Bi8Se3 in R-3m was studied in r2SCAN+rVV10, where its electrons per atom (filled shells, Bi 6s) equals 1.9, its band centre from the Fermi level (filled shells, Bi 6s) equals -10.88 eV, its electrons per atom (filled shells, Bi 6p) equals 2.9, its band centre from the Fermi level (filled shells, Bi 6p) equals -2.88 eV, its electrons per atom (filled shells, Se 4p) equals 4.5 and its band centre from the Fermi level (filled shells, Se 4p) equals -3.44 eV.
Within r²SCAN, GaNi$_4$Ge$_3$ in Cm is found to have an electrons per atom (filled shells, Ni 3d) of 8.9, a band centre from the Fermi level (filled shells, Ni 3d) of -2.31 eV, an electrons per atom (filled shells, Ga 4s) of 1.3, a band centre from the Fermi level (filled shells, Ga 4s) of -7.03 eV, an electrons per atom (filled shells, Ga 4p) of 2.3 and a band centre from the Fermi level (filled shells, Ga 4p) of -4.26 eV.
InMg$_3$Te$_4$ in I-42m was studied in r2SCAN+rVV10, where its electrons per atom (filled shells, In 5s) equals 1.5, its band centre from the Fermi level (filled shells, In 5s) equals -4.99 eV, its electrons per atom (filled shells, In 5p) equals 1.5, its electrons per atom (filled shells, Te 5s) equals 1.8, its band centre from the Fermi level (filled shells, Te 5s) equals -12.00 eV and its electrons per atom (filled shells, Te 5p) equals 5.1.
Within r2SCAN+U, CeB$_2$O$_4$Br in P-1 is found to have an electrons per atom (filled shells, O 2p) of 4.8, a band centre from the valence band top (filled shells, O 2p) of -5.28 eV, an electrons per atom (filled shells, Br 4p) of 5.4 and a band centre from the valence band top (filled shells, Br 4p) of -2.33 eV.
RuCuLiF$_6$ in Pc was studied in r²SCAN, where its electrons per atom (filled shells, Cu 3d) equals 9.3, its band centre from the valence band top (filled shells, Cu 3d) equals -2.33 eV, its electrons per atom (filled shells, Ru 4d) equals 5.9, its band centre from the valence band top (filled shells, Ru 4d) equals -2.77 eV, its electrons per atom (filled shells, F 2p) equals 5.6 and its band centre from the valence band top (filled shells, F 2p) equals -5.68 eV.
Within r²SCAN, ScYLa in P3m1 is found to have an electrons per atom (filled shells, Sc 3d) of 1.7 and a band centre from the Fermi level (filled shells, Sc 3d) of -0.70 eV.
C$_{13}$H$_{16}$N$_4$PtS$_4$ in P-1 was studied in r2SCAN+rVV10, where its electrons per atom (filled shells, C 2p) equals 2.6, its band centre from the valence band top (filled shells, C 2p) equals -6.44 eV, its electrons per atom (filled shells, S 3p) equals 4.2 and its band centre from the valence band top (filled shells, S 3p) equals -3.96 eV.
Within r²SCAN, GaWRu$_2$ in Fm-3m is found to have an electrons per atom (filled shells, Ru 4d) of 7.4, a band centre from the Fermi level (filled shells, Ru 4d) of -3.70 eV, an electrons per atom (filled shells, W 5d) of 4.7, a band centre from the Fermi level (filled shells, W 5d) of -4.28 eV, an electrons per atom (filled shells, Ga 4s) of 1.1 and a band centre from the Fermi level (filled shells, Ga 4s) of -8.50 eV.
Ga$_2$Zn$_{15}$Y$_2$ in R-3m was studied in r²SCAN, where its electrons per atom (filled shells, Y 4d) equals 3.0, its band centre from the Fermi level (filled shells, Y 4d) equals -2.45 eV, its electrons per atom (filled shells, Zn 3d) equals 10, its band centre from the Fermi level (filled shells, Zn 3d) equals -8.04 eV, its electrons per atom (filled shells, Ga 4s) equals 1.4 and its band centre from the Fermi level (filled shells, Ga 4s) equals -7.01 eV.
Within r²SCAN, InY$_3$O in P4/nmm is found to have an electrons per atom (filled shells, Y 4d) of 1.9, a band centre from the Fermi level (filled shells, Y 4d) of -1.91 eV, an electrons per atom (filled shells, In 5s) of 1.2, a band centre from the Fermi level (filled shells, In 5s) of -5.51 eV, an electrons per atom (filled shells, In 5p) of 2.5 and a band centre from the Fermi level (filled shells, In 5p) of -1.51 eV.
Within r²SCAN, Cu$_5$Pt$_6$Si in Cmmm is found to have an electrons per atom (filled shells, Pt 5d) of 9.1, a band centre from the Fermi level (filled shells, Pt 5d) of -3.38 eV, an electrons per atom (filled shells, Cu 3d) of 9.7, a band centre from the Fermi level (filled shells, Cu 3d) of -2.40 eV, an electrons per atom (filled shells, Si 3p) of 2.8 and a band centre from the Fermi level (filled shells, Si 3p) of -5.51 eV.
Within r²SCAN, Sr7V4Te12O41 in P-1 is found to have an electrons per atom (filled shells, V 3d) of 3.0, a band centre from the valence band top (filled shells, V 3d) of -3.19 eV, an electrons per atom (filled shells, Te 5s) of 1.4, a band centre from the valence band top (filled shells, Te 5s) of -7.93 eV, an electrons per atom (filled shells, Te 5p) of 1.9 and a band centre from the valence band top (filled shells, Te 5p) of -4.08 eV.
VMnRbCl$_6$ in C2 was studied in r2SCAN+U+rVV10, where its electrons per atom (filled shells, Rb 4p) equals 6.0, its band centre from the valence band top (filled shells, Rb 4p) equals -9.40 eV, its electrons per atom (filled shells, Mn 3d) equals 5.2, its band centre from the valence band top (filled shells, Mn 3d) equals -2.75 eV, its electrons per atom (filled shells, V 3d) equals 3.4 and its band centre from the valence band top (filled shells, V 3d) equals -1.96 eV.
Within r2SCAN+rVV10, SnAgNaSe$_3$ in P2$_1$/m is found to have an electrons per atom (filled shells, Ag 4d) of 9.8, a band centre from the valence band top (filled shells, Ag 4d) of -3.67 eV, an electrons per atom (filled shells, Sn 5s) of 1.3, a band centre from the valence band top (filled shells, Sn 5s) of -7.98 eV, an electrons per atom (filled shells, Sn 5p) of 2.0 and an electrons per atom (filled shells, Se 4p) of 4.7.
ordered Ba$_{0.5}$Ca$_{0.5}$As in P-62m was studied in r2SCAN+rVV10, where its electrons per atom (filled shells, Ba 5p) equals 6.0, its band centre from the valence band top (filled shells, Ba 5p) equals -13.16 eV, its electrons per atom (filled shells, As 4s) equals 1.8, its band centre from the valence band top (filled shells, As 4s) equals -9.93 eV, its electrons per atom (filled shells, As 4p) equals 4.5 and its band centre from the valence band top (filled shells, As 4p) equals -1.91 eV.
Bi$_2$Co$_2$NbSc in Pmn2$_1$ was studied in r²SCAN, where its electrons per atom (filled shells, Sc 3d) equals 2.0, its band centre from the valence band top (filled shells, Sc 3d) equals -1.71 eV, its electrons per atom (filled shells, Nb 4d) equals 4.3, its band centre from the valence band top (filled shells, Nb 4d) equals -2.23 eV, its electrons per atom (filled shells, Co 3d) equals 8.1 and its band centre from the valence band top (filled shells, Co 3d) equals -1.40 eV.